DFT results

When mobile holes (h⁺) in h-WO3 [P6/mmm] is calculated with HSE06+SOC, the Seebeck coefficient at 900 K (doping 1e+18 per cm³) is 813 μV/K, the Seebeck coefficient at 900 K (doping 1e+19 per cm³) is 615 μV/K, the Seebeck coefficient at 900 K (doping 1e+20 per cm³) is 417 μV/K and the Seebeck coefficient at 900 K (doping 1e+21 per cm³) is 219 μV/K.
When rhombohedral CsTlSc2Br8 [R-3] is calculated with r2SCAN+rVV10, the hole mass (in the ab plane) is 6.3 m_e and the hole mass (along c) is 31 m_e.
When orthorhombic Cs2MnSiO4 [Cmc2_1] is calculated with r2SCAN+U, the distance to the next valence band of its spin is 0.11 eV.
When orthorhombic ZrMnNi [Imma] is calculated with DFT-r2SCAN, the site moments (Zr) is -0.63 μB, the site moments (Mn) is 3.26 μB and the site moments (Ni) is 0.49 μB.